First-principles data

AMSET without the carriers' screening of phonons (r2SCAN's bands fitted to HSE06's, with spin-orbit coupling) predicts that ordered Mg0.2Cd0.8S (I-4) has a hole mobility at 900 K (AMSET) of 3 cm2/V·s, a p-type PF_max (AMSET, 900 K) of 13.3 μW/(cm K²), a S (AMSET, p = 10¹⁹ cm⁻³, T = 900 K) of 558 μV/K, a ZT_max (p-type, T = 900 K, κ_ph assumed) of 0.79, a second-best-axis μ_p at 900 K computed with AMSET of 3 cm2/V·s and a polar optical phonon scattering rate of holes in the pure crystal at 900 K of 425.6 per ps. AMSET without the carriers' screening of phonons (r2SCAN's bands fitted to HSE06's, with spin-orbit coupling) gives Bi2SeS2 (R-3m) (temperature: 900, bands: hse06, carriers: holes, doping: 19) a hole mobility at 900 K (AMSET) of 4 cm2/V·s, a second-best-axis μ_p at 900 K computed with AMSET of 4 cm2/V·s, a polar optical phonon (POP) fraction of intrinsic hole scattering at 900 K of 86 %, a polar optical phonon scattering rate of holes in the pure crystal at 900 K of 406.2 per ps, a μ_p from AMSET at 900 K and 10¹⁹ holes/cm³ of 4 cm2/V·s and an AMSET-predicted p-type electrical conductivity at a carrier density of 10¹⁹ cm⁻³ and T = 900 K of 8 S/cm. AMSET without the carriers' screening of phonons (r2SCAN's bands fitted to HSE06's, with spin-orbit coupling) gives ZrMgN2 (I41/amd) a hole mobility at 900 K (AMSET) of 9 cm2/V·s, a p-type PF_max (AMSET, 900 K) of 16.1 μW/(cm K²), a S (AMSET, p = 10¹⁹ cm⁻³, T = 900 K) of 454 μV/K, a ZT_max (p-type, T = 900 K, κ_ph assumed) of 0.73, a second-best-axis μ_p at 900 K computed with AMSET of 9 cm2/V·s and a polar optical phonon scattering rate of holes in the pure crystal at 900 K of 256.8 per ps.